## SnCaS2F (#129), conduction electrons
r2SCAN with spin–orbit coupling results
remark: The undoped crystal's own electrons and holes change the coefficient by 10 μV/K or more up to 10²¹ per cm³ at 300 K, up to 10²¹ at 600 K and up to 10²¹ at 900 K, and the second set's often at heavier doping and lower temperature too. Those values hang on the overlap, and on giving electrons and holes the same relaxation time. r2SCAN can close a real gap
thermoelectric power at 600 K and a carrier density of 1e+18 cm⁻³: -6 uV/K
thermoelectric power at 600 K and a carrier density of 1e+19 cm⁻³: -6 uV/K
thermoelectric power at 600 K and a carrier density of 1e+21 cm⁻³: -3 uV/K

## Ca6Ge2NF (#225), p-type transport
HSE06 with spin–orbit coupling results
thermoelectric power at 600 K and a carrier density of 1e+18 cm⁻³: 483 uV/K
thermoelectric power at 600 K and a carrier density of 1e+19 cm⁻³: 294 uV/K
thermoelectric power at 600 K and a carrier density of 1e+20 cm⁻³: 143 uV/K
thermoelectric power at 600 K and a carrier density of 1e+21 cm⁻³: 55 uV/K

## wurtz-stannite GaCd2AgSe4, p-type transport
HSE06 with spin–orbit coupling results
thermoelectric power at 600 K and a carrier density of 1e+18 cm⁻³: 589 uV/K
thermoelectric power at 600 K and a carrier density of 1e+19 cm⁻³: 393 uV/K
thermoelectric power at 600 K and a carrier density of 1e+20 cm⁻³: 212 uV/K
thermoelectric power at 600 K and a carrier density of 1e+21 cm⁻³: 77 uV/K

## alpha-PbAlO4B, conduction electrons
r2SCAN with spin–orbit coupling results
thermoelectric power at 600 K and a carrier density of 1e+18 cm⁻³: -708 uV/K
thermoelectric power at 600 K and a carrier density of 1e+19 cm⁻³: -510 uV/K
thermoelectric power at 600 K and a carrier density of 1e+20 cm⁻³: -312 uV/K
thermoelectric power at 600 K and a carrier density of 1e+21 cm⁻³: -123 uV/K

## HgMg2S3 (#43), conduction electrons
r2SCAN with spin–orbit coupling results
thermoelectric power at 600 K and a carrier density of 1e+18 cm⁻³: -417 uV/K
thermoelectric power at 600 K and a carrier density of 1e+19 cm⁻³: -226 uV/K
thermoelectric power at 600 K and a carrier density of 1e+20 cm⁻³: -80 uV/K

## Bi3SbTe6 (#166), p-type transport
HSE06 with spin–orbit coupling results
thermoelectric power at 600 K and a carrier density of 1e+18 cm⁻³: 36 uV/K
thermoelectric power at 600 K and a carrier density of 1e+19 cm⁻³: 126 uV/K
thermoelectric power at 600 K and a carrier density of 1e+20 cm⁻³: 175 uV/K
thermoelectric power at 600 K and a carrier density of 1e+21 cm⁻³: 55 uV/K

## TiAg3Y3S8 (#166), p-type transport
r2SCAN with spin–orbit coupling results
remark: The undoped crystal's own electrons and holes change the coefficient by 10 μV/K or more up to 10¹⁹ per cm³ at 900 K, and the second set's often at heavier doping and lower temperature too. Those values hang on the gap, and on giving electrons and holes the same relaxation time. r2SCAN usually makes a gap too narrow. HSE06 gives these bands a gap of 1.70 eV
thermoelectric power at 600 K and a carrier density of 1e+18 cm⁻³: 679 uV/K
thermoelectric power at 600 K and a carrier density of 1e+19 cm⁻³: 485 uV/K
thermoelectric power at 600 K and a carrier density of 1e+20 cm⁻³: 288 uV/K
thermoelectric power at 600 K and a carrier density of 1e+21 cm⁻³: 109 uV/K

## MgP2 (#64), p-type transport
r2SCAN with spin–orbit coupling results
remark: The undoped crystal's own electrons and holes change the coefficient by 10 μV/K or more up to 10¹⁸ per cm³ at 900 K, and the second set's often at heavier doping and lower temperature too. Those values hang on the gap, and on giving electrons and holes the same relaxation time. r2SCAN usually makes a gap too narrow. HSE06 gives these bands a gap of 1.30 eV
thermoelectric power at 600 K and a carrier density of 1e+18 cm⁻³: 573 uV/K
thermoelectric power at 600 K and a carrier density of 1e+19 cm⁻³: 376 uV/K
thermoelectric power at 600 K and a carrier density of 1e+20 cm⁻³: 191 uV/K
thermoelectric power at 600 K and a carrier density of 1e+21 cm⁻³: 80 uV/K

## Ca3Ti2O7 (I4/mmm), holes
r2SCAN with spin–orbit coupling results
thermoelectric power at 600 K and a carrier density of 1e+18 cm⁻³: 720 uV/K
thermoelectric power at 600 K and a carrier density of 1e+19 cm⁻³: 522 uV/K
thermoelectric power at 600 K and a carrier density of 1e+20 cm⁻³: 326 uV/K
thermoelectric power at 600 K and a carrier density of 1e+21 cm⁻³: 159 uV/K

## SnCu2BaSeS3 (#1), p-type transport
r2SCAN with spin–orbit coupling results
remark: The undoped crystal's own electrons and holes change the coefficient by 10 μV/K or more up to 10¹⁸ per cm³ at 900 K, and the second set's often at heavier doping and lower temperature too. Those values hang on the gap, and on giving electrons and holes the same relaxation time. r2SCAN usually makes a gap too narrow. HSE06 gives these bands a gap of 1.97 eV
thermoelectric power at 600 K and a carrier density of 1e+18 cm⁻³: 723 uV/K
thermoelectric power at 600 K and a carrier density of 1e+19 cm⁻³: 525 uV/K
thermoelectric power at 600 K and a carrier density of 1e+20 cm⁻³: 330 uV/K
thermoelectric power at 600 K and a carrier density of 1e+21 cm⁻³: 153 uV/K

## PdNa2C2 (#164), conduction electrons
r2SCAN with spin–orbit coupling results
remark: The undoped crystal's own electrons and holes change the coefficient by 10 μV/K or more up to 10¹⁸ per cm³ at 900 K, and the second set's often at heavier doping and lower temperature too. Those values hang on the gap, and on giving electrons and holes the same relaxation time. r2SCAN usually makes a gap too narrow. HSE06 gives these bands a gap of 1.49 eV
thermoelectric power at 600 K and a carrier density of 1e+18 cm⁻³: -522 uV/K
thermoelectric power at 600 K and a carrier density of 1e+19 cm⁻³: -326 uV/K
thermoelectric power at 600 K and a carrier density of 1e+20 cm⁻³: -147 uV/K
thermoelectric power at 600 K and a carrier density of 1e+21 cm⁻³: -43 uV/K

## RhTbSi3 (#107), p-type transport
r2SCAN with spin–orbit coupling results
remark: The undoped crystal's own electrons and holes change the coefficient by 10 μV/K or more up to 10²¹ per cm³ at 300 K, up to 10²¹ at 600 K and up to 10²¹ at 900 K, and the second set's often at heavier doping and lower temperature too. Those values hang on the overlap, and on giving electrons and holes the same relaxation time. In the DFT code and without spin-orbit coupling, HSE06 gives these bands no gap
thermoelectric power at 600 K and a carrier density of 1e+18 cm⁻³: 5 uV/K
thermoelectric power at 600 K and a carrier density of 1e+19 cm⁻³: 5 uV/K
thermoelectric power at 600 K and a carrier density of 1e+20 cm⁻³: 5 uV/K
thermoelectric power at 600 K and a carrier density of 1e+21 cm⁻³: 4 uV/K